Q: What does r2SCAN+U give for NaCaCoF6 (C2)?
A: The energy above hull is 20 meV/atom and the density is 3.21 g/cm³.

Task: estimate the DFT (r2SCAN) result for CsRb<sub>2</sub>OsO<sub>4</sub> (I-4m2, No. 119).
Answer: energy above hull 6 meV/atom, cohesive energy 4.20 eV/atom, density 5.46 g/cm³ and formation energy with spin-orbit coupling -1.496 eV/atom

Task: estimate the r2SCAN+rVV10 result for Na<sub>3</sub>InBr<sub>6</sub> (P-31c, No. 163).
Answer: energy above hull 11 meV/atom, cohesive energy 2.97 eV/atom and density 3.75 g/cm³

Task: estimate the DFT (r2SCAN) result for La<sub>3</sub>PtGa<sub>5</sub>O<sub>14</sub> (P321, No. 150).
Answer: energy above hull 0.0 meV/atom, cohesive energy 5.59 eV/atom, density 6.46 g/cm³ and formation energy with spin-orbit coupling -2.487 eV/atom

Q: What does r2SCAN+rVV10 give for K3PmHo2S6 (C2/m) (remark: 4f levels left out)?
A: The energy above hull is 3 meV/atom and the density is 4.22 g/cm³.

Task: estimate the r2SCAN+rVV10 result for C<sub>14</sub>H<sub>12</sub>CuN<sub>4</sub>O<sub>4</sub> (P2<sub>1</sub>/c, No. 14).
Answer: energy above hull 240 meV/atom, cohesive energy 5.10 eV/atom and density 1.82 g/cm³

Q: What does DFT (r2SCAN) give for MgZn<sub>2</sub>CrN<sub>4</sub> (Pmn2<sub>1</sub>, No. 31)?
A: The energy above hull is 0.0 meV/atom, the cohesive energy is 3.89 eV/atom and the density is 4.74 g/cm³.

Task: estimate the r2SCAN+U result for Rb<sub>3</sub>CoO<sub>4</sub> (Imm2, No. 44).
Answer: energy above hull 101 meV/atom and density 3.92 g/cm³

Q: What does DFT (r2SCAN) give for NaPb2PuO6 (R3)?
A: The energy above hull is 75 meV/atom, the cohesive energy is 4.59 eV/atom, the density is 8.49 g/cm³ and the formation energy with spin-orbit coupling is -1.885 eV/atom.

Q: What does r2SCAN+U+rVV10 give for KAlVBr<sub>6</sub> (P-31c, No. 163)?
A: The energy above hull is 69 meV/atom and the density is 3.64 g/cm³.

Q: What does r2SCAN+U give for TlInTiF6 (Cm)?
A: The energy above hull is 18 meV/atom, the density is 5.41 g/cm³ and the formation energy with spin-orbit coupling is -2.895 eV/atom.

Q: What does DFT (r2SCAN) give for ordered In<sub>0.75</sub>Ga<sub>0.25</sub>P (P-43m, No. 215)?
A: The energy above hull is 19 meV/atom, the cohesive energy is 3.34 eV/atom and the density is 4.60 g/cm³.

Task: estimate the r2SCAN+rVV10 result for RbNaTiS3 (Cmcm).
Answer: energy above hull 18 meV/atom, cohesive energy 4.23 eV/atom and density 2.73 g/cm³

Task: estimate the DFT (r2SCAN) result for monoclinic S6Sc2Tl3U (C2/m).
Answer: energy above hull 23 meV/atom, cohesive energy 4.63 eV/atom, density 6.34 g/cm³ and formation energy with spin-orbit coupling -1.466 eV/atom

Task: estimate the DFT (r2SCAN) result for CsAlSiO4 (Pna21).
Answer: energy above hull 0.0 meV/atom, cohesive energy 5.94 eV/atom and density 3.65 g/cm³

Q: What does r2SCAN+U give for Fr<sub>2</sub>KVF<sub>6</sub> (R-3m, No. 166)?
A: The energy above hull is 0.0 meV/atom, the density is 5.65 g/cm³ and the formation energy with spin-orbit coupling is -3.163 eV/atom.

Task: estimate the DFT (r2SCAN) result for NaLiGe4O9 (Pca21).
Answer: energy above hull 0.0 meV/atom, cohesive energy 4.84 eV/atom and density 4.43 g/cm³

Q: What does r2SCAN+U give for NiFe<sub>2</sub>V<sub>3</sub>(PO<sub>4</sub>)<sub>6</sub> (P1, No. 1)?
A: The energy above hull is 37 meV/atom and the density is 3.46 g/cm³.

Task: estimate the r2SCAN+rVV10 result for BeSe (beryllium selenide) (P4/nmm, No. 129).
Answer: energy above hull 149 meV/atom, cohesive energy 4.09 eV/atom and density 3.92 g/cm³
In the lab, BeSe (F-43m) shows a cohesive energy of 725 kJ/mol (heats of formation). In the lab, BeSe (sphalerite, F-43m) shows a density of 4.315 g/cm³.

Q: What does r2SCAN+rVV10 give for KBeInI<sub>4</sub> (P2<sub>1</sub>/m, No. 11)?
A: The energy above hull is 10 meV/atom, the cohesive energy is 2.80 eV/atom, the density is 4.32 g/cm³ and the formation energy with spin-orbit coupling is -0.889 eV/atom.

Task: estimate the r2SCAN+rVV10 result for HgGa<sub>2</sub>Br<sub>8</sub> (C2/m, No. 12).
Answer: energy above hull 8 meV/atom, cohesive energy 2.50 eV/atom, density 4.66 g/cm³ and formation energy with spin-orbit coupling -0.804 eV/atom

Task: estimate the r2SCAN+rVV10 result for K<sub>2</sub>TlInTe<sub>4</sub> (I-42m, No. 121).
Answer: energy above hull 4 meV/atom, cohesive energy 2.88 eV/atom, density 5.52 g/cm³ and formation energy with spin-orbit coupling -0.767 eV/atom

Task: estimate the DFT (r2SCAN) result for Rb4Pb9 (P21/m).
Answer: energy above hull 0.0 meV/atom, cohesive energy 2.46 eV/atom, density 6.63 g/cm³ and formation energy with spin-orbit coupling -0.322 eV/atom

Task: estimate the DFT (r2SCAN) result for K3Pr2SmO6 (C2/m) (remark: 4f levels left out).
Answer: energy above hull 2 meV/atom and density 5.02 g/cm³

Task: estimate the r2SCAN+rVV10 result for RbNaB<sub>2</sub>Br<sub>8</sub> (R-3, No. 148).
Answer: energy above hull 0.0 meV/atom, cohesive energy 3.23 eV/atom and density 3.79 g/cm³

Q: What does DFT (r2SCAN) give for SrMoO4 (P21/c)?
A: The energy above hull is 53 meV/atom, the cohesive energy is 5.85 eV/atom and the density is 4.41 g/cm³.
Measurements on SrMoO4 (scheelite, I41/a) find a density of 4.662 g/cm³.

Q: What does DFT (r2SCAN) give for K<sub>3</sub>InPu<sub>2</sub>O<sub>9</sub> (P-3m1, No. 164)?
A: The energy above hull is 61 meV/atom, the cohesive energy is 4.84 eV/atom, the density is 6.45 g/cm³ and the formation energy with spin-orbit coupling is -2.436 eV/atom.

Task: estimate the r2SCAN+rVV10 result for RaGa<sub>2</sub>GeSe<sub>6</sub> (P1, No. 1).
Answer: energy above hull 0.0 meV/atom, cohesive energy 3.79 eV/atom, density 5.61 g/cm³ and formation energy with spin-orbit coupling -0.987 eV/atom

Q: What does DFT (r2SCAN) give for Na3CoO2 (P42/mnm)?
A: The energy above hull is 2 meV/atom, the cohesive energy is 3.53 eV/atom and the density is 2.65 g/cm³.

Task: estimate the r2SCAN+rVV10 result for CrSbS4 (C2/m).
Answer: energy above hull 19 meV/atom, cohesive energy 3.72 eV/atom, density 3.97 g/cm³ and formation energy with spin-orbit coupling -0.570 eV/atom

Task: estimate the DFT (r2SCAN) result for CaMoN<sub>3</sub> (C2/m, No. 12).
Answer: energy above hull 115 meV/atom, cohesive energy 5.17 eV/atom and density 4.23 g/cm³

Task: estimate the r2SCAN+rVV10 result for C<sub>8</sub>H<sub>8</sub>HgN<sub>4</sub>S<sub>2</sub> (Fdd2, No. 43).
Answer: energy above hull 250 meV/atom, cohesive energy 4.59 eV/atom, density 2.57 g/cm³ and formation energy with spin-orbit coupling 0.042 eV/atom